Computed values

| Compound | Symmetry | Theory | Highest principal refractive index n_max (λ → ∞) | Effective single-oscillator energy [eV] |
|---|---|---|---|---|
| AgHg2GaS4 | Pmn21 | r2SCAN with the gap of HSE06, with independent particles | 2.63 | 4.0 |